formula & space group & theory & result \\
\hline
M-YTaO4 & C2/c & r2SCAN & unit cell volume 294.5 Å³; number of formula units Z 4; volume per atom 12.27 Å³ \\
Ba3MnO4 & Pmn21 & r2SCAN+rVV10 & unit cell volume (16 atoms) 337.4 Å³; volume per atom 21.09 Å³ \\
Cs2Cu2IrO6 (cesium copper iridium oxide) & R-3m & r2SCAN+U & unit cell volume (hexagonal axes) 544.8 Å³; number of atoms in the cell 33 \\
Ba2SrCaTe4 (barium strontium calcium telluride) & P2/m & WC & unit cell volume 301.9 Å³; number of formula units Z 1 \\
PS2Zr2 & R-3m & BEEF-vdW & unit cell volume (hexagonal axes, Z = 3) 331.6 Å³ \\
K2CuVS4 & Fddd & r2SCAN+rVV10 & unit cell volume 1532 Å³; number of formula units Z 8; volume per atom 23.94 Å³ \\
ordered Cd0.25Zn0.75O & Amm2 & PW91 & unit cell volume (16 atoms) 222.1 Å³ \\
BaCaF4 (barium calcium fluoride) & I41/amd & r2SCAN+rVV10+SOC & unit cell volume 389.8 Å³; number of formula units Z 4; volume per atom 16.24 Å³ \\
Janus PtSSe & - & rev-vdW-DF2 & unit cell volume (3 atoms) 59.66 Å³ \\
ZnMn2SnO6 & R3 & r2SCAN+U & unit cell volume (hexagonal axes) 326.1 Å³; number of formula units Z 3 \\
HfZr3Au2 & P4mm & r2SCAN & unit cell volume 125.6 Å³; number of formula units Z 1 \\
Mo2N (molybdenum nitride) & P-31m & TM & unit cell volume (9 atoms) 109.6 Å³ \\
ScZn2Al intermetallic & P4/mmm & PBEsol & unit cell volume (4 atoms) 64.93 Å³ \\
PSeTi & Immm & PET-OMAD-S (machine-learned potential) & unit cell volume 192.9 Å³; number of atoms in the cell 12 \\
BiNbO4 & P-1 & r2SCAN & unit cell volume (Z = 4) 330.0 Å³ \\
AlMn10N20Si9 & P1 & r2SCAN & unit cell volume (40 atoms) 422.8 Å³ \\